First-principles data

Cu2HgSnTe3Se (Cm) by HSEsol → unit cell volume 446.2 Å³, number of atoms in the cell 16, volume per atom 27.89 Å³
HfIrPtNi (Pmmm, orthorhombic) by r²SCAN+rVV10 → unit cell volume (4 atoms) 58.59 Å³
monoclinic SrC2 by DFT (PBEsol) → unit cell volume (12 atoms) 224.8 Å³
Ga4As3P (Amm2, orthorhombic) by HSE06 hybrid DFT → unit cell volume 376.3 Å³, number of formula units Z 2
Sr2AsF (R-3m, rhombohedral) by HISS → unit cell volume (hexagonal axes, Z = 3) 313.7 Å³, volume per atom 26.14 Å³
ordered Ba2In0.5Ga2.5Si (Imm2, orthorhombic) by r2SCAN meta-GGA → unit cell volume 692.5 Å³, number of atoms in the cell 24
Ca2Rh3Ga (R-3m) by r2SCAN meta-GGA → unit cell volume (hexagonal axes, 18 atoms) 318.2 Å³
Zr5Sn3 (P63/mcm, hexagonal) by r²SCAN+rVV10 → unit cell volume (Z = 2) 361.0 Å³
Ga4Al3P3Sb4 (R3m, rhombohedral) by MACE-MPA-0 (machine-learned potential) → unit cell volume (hexagonal axes, 42 atoms) 1080 Å³, volume per atom 25.72 Å³
FeCo5 (P-3m1) by EAM (force field) → unit cell volume (Z = 1) 67.11 Å³
PtSnTe (Pca21, orthorhombic) by DFT (PBE) → unit cell volume 286.4 Å³, number of formula units Z 4
In (P6/mmm, hexagonal) by r2SCAN meta-GGA → unit cell volume 26.99 Å³, number of atoms in the cell 1, volume per atom 26.99 Å³